Computed values

Sm2ReO5 (space group P4/n) by DFT-r2SCAN => mean on site force constant (Sm) 209 N/m, mean on site force constant (Re) 665 N/m, mean on site force constant (O) 194 N/m
CaMn2SnO6 (space group R3) by r2SCAN+U => mean on site force constant (Ca) 144 N/m, mean on site force constant (Mn) 283 N/m, mean on site force constant (Sn) 400 N/m, mean on site force constant (O) 187 N/m
C2H12ClNNa2O8P2 (space group P2_1/m) by r2SCAN+rVV10 => mean on site force constant (Cl) 50 N/m
CsCOF3 (cesium trifluoromethanolate) (space group P2_1/c) by DFT-r2SCAN => mean on site force constant (Cs) 32 N/m, mean on site force constant (C) 726 N/m, mean on site force constant (O) 479 N/m, mean on site force constant (F) 193 N/m